Calculated properties

compound & space group & system & functional & result \\
\hline
Li1 Mg3 Rh2 & P-3m1 & - & r2SCAN & E_hull 22 meV per atom; atomization energy per atom 3.33 eV/atom; Fermi-level density of states 0.32 per eV per atom; bare electronic specific heat coefficient γ 4.50 mJ/(mol K²); D_calc 5.11 g/cm3 \\
chi-WCo3 & - & - & PBEsol+DMFT & γel 18.796 mJ/(mol K²) \\
Al2 Cu1 Pd1 Ta2 & C2/m & - & PBEsol+DMFT & γel 8.994 mJ/(mol K²) \\
Fe1 Ge4 Ni1 & I4/mcm & - & r2SCAN & E_hull 178 meV per atom; atomization energy per atom 4.07 eV/atom; Fermi-level density of states 0.34 per eV per atom; bare electronic specific heat coefficient γ 4.80 mJ/(mol K²); D_calc 7.77 g/cm3 \\
Au5Sb & Cmmm & - & r2SCAN & E_hull 102 meV per atom; atomization energy per atom 3.19 eV/atom; Fermi-level density of states 0.32 per eV per atom; bare electronic specific heat coefficient γ 4.56 mJ/(mol K²); D_calc 16.3 g/cm3; formation enthalpy with spin-orbit coupling 0.100 eV/atom \\
Co2 Ge1 Li1 & Fm-3m & - & PBEsol+DMFT & γel 5.512 mJ/(mol K²) \\
Ti3TaRu4 & Pmmm & - & r2SCAN & E_hull 8 meV per atom; atomization energy per atom 6.63 eV/atom; Fermi-level density of states 0.29 per eV per atom; bare electronic specific heat coefficient γ 5.44 mJ/(mol K²); D_calc 10.26 g/cm3; formation enthalpy with spin-orbit coupling -0.737 eV/atom \\
H1 P1 Sr1 Tc1 & P4/nmm & - & r2SCAN & E_hull 0.0 meV per atom; atomization energy per atom 4.25 eV/atom; Fermi-level density of states 0.42 per eV per atom; bare electronic specific heat coefficient γ 3.92 mJ/(mol K²); D_calc 5.20 g/cm3 \\
Al1 In1 Zn2 & R-3m & - & r2SCAN & E_hull 119 meV per atom; atomization energy per atom 2.12 eV/atom; Fermi-level density of states 0.27 per eV per atom; bare electronic specific heat coefficient γ 2.52 mJ/(mol K²); D_calc 6.28 g/cm3 \\
In1 Sr2 Zn2 & C2/c & - & r2SCAN & E_hull 5 meV per atom; atomization energy per atom 2.15 eV/atom; Fermi-level density of states 0.43 per eV per atom; bare electronic specific heat coefficient γ 5.05 mJ/(mol K²); D_calc 5.07 g/cm3 \\
Rh7 Te1 & Fm-3m & - & r2SCAN & E_hull 87 meV per atom; atomization energy per atom 5.06 eV/atom; Fermi-level density of states 0.94 per eV per atom; bare electronic specific heat coefficient γ 17.76 mJ/(mol K²); D_calc 12.18 g/cm3; formation enthalpy with spin-orbit coupling -0.005 eV/atom \\
Sr3MnTiO7 & I4mm & - & r²SCAN+U & lattice vibrational entropy at 50 K 13 J/(mol K); lattice vibrational entropy at 100 K 60 J/(mol K); lattice vibrational entropy at 200 K 167 J/(mol K); lattice vibrational entropy at 298 K 256 J/(mol K); lattice vibrational entropy at 600 K 442 J/(mol K); lattice vibrational entropy at 1000 K 589 J/(mol K) \\
B13 Co1 Lu4 & P4/mnc & - & r2SCAN & E_hull 100 meV per atom; atomization energy per atom 6.25 eV/atom; Fermi-level density of states 0.23 per eV per atom; bare electronic specific heat coefficient γ 9.5 mJ/(mol K²); D_calc 8.59 g/cm3 \\
Ag1 Ca1 Y2 & P4mm & - & r2SCAN & E_hull 56 meV per atom; atomization energy per atom 3.41 eV/atom; Fermi-level density of states 0.51 per eV per atom; bare electronic specific heat coefficient γ 4.76 mJ/(mol K²); D_calc 4.46 g/cm3 \\
Ba2CoGa & R3m & +0.5% uniaxial strain along [11-20] & PBEsol+DMFT & γel 11.536 mJ/(mol K²) \\
Sc4Cu2AuAl & R-3m & - & r2SCAN & E_hull 43 meV per atom; atomization energy per atom 4.34 eV/atom; Fermi-level density of states 0.62 per eV per atom; bare electronic specific heat coefficient γ 11.68 mJ/(mol K²); D_calc 6.02 g/cm3; formation enthalpy with spin-orbit coupling -0.491 eV/atom \\
La3 Ni2 Si3 & Cmcm & - & r²SCAN, harmonic, at constant volume & r²SCAN-calculated harmonic lattice heat capacity Cv at 298 K 186.4 J/(mol K) \\
Ca2MgSe3 & P-3m1 & - & PBEsol & heat capacity at 300 K under constant pressure 145.38 J/(mol K); standard entropy at 298.15 K 207.00 J/(mol K); zero-frequency electronic refractive index (directional average) 2.476; linear birefringence (e-ray index minus o-ray index) 0.007 \\
strontium thioaluminate (SrAl2S4) & Cccm & - & r2SCAN & lattice vibrational entropy at 50 K 17.5 J/(mol K); lattice vibrational entropy at 100 K 57.4 J/(mol K); lattice vibrational entropy at 200 K 130.9 J/(mol K); lattice vibrational entropy at 298 K 187.6 J/(mol K); lattice vibrational entropy at 600 K 299.6 J/(mol K); lattice vibrational entropy at 1000 K 387.1 J/(mol K) \\
Ag2 Ca1 O12 V4 & P4/nbm & - & r2SCAN & lattice vibrational entropy at 50 K 42 J/(mol K); lattice vibrational entropy at 100 K 129 J/(mol K); lattice vibrational entropy at 200 K 294 J/(mol K); lattice vibrational entropy at 298 K 426 J/(mol K); lattice vibrational entropy at 600 K 705 J/(mol K); lattice vibrational entropy at 1000 K 933 J/(mol K) \\
Ba1 Cu1 Si3 Y1 & Fmmm & - & r2SCAN & E_hull 108 meV per atom; atomization energy per atom 4.55 eV/atom; Fermi-level density of states 0.46 per eV per atom; bare electronic specific heat coefficient γ 6.42 mJ/(mol K²); D_calc 4.74 g/cm3 \\
ScSnSbS5 & P21/m & - & PET-MAD, harmonic, at constant volume, on a structure that the potential relaxed and DFT didn't & constant-volume heat capacity CV at 298 K (MLIP, harmonic approximation) 184.0 J/(mol K) \\
Au1 In1 Ti1 & P63/mmc & - & PBEsol+DMFT & γel 12.237 mJ/(mol K²) \\
half-Heusler MnCoSb & - & - & r2SCAN & E_hull 48 meV per atom; atomization energy per atom 3.64 eV/atom; Fermi-level density of states 0.68 per eV per atom; bare electronic specific heat coefficient γ 4.77 mJ/(mol K²); D_calc 7.84 g/cm3; formation enthalpy with spin-orbit coupling -0.140 eV/atom \\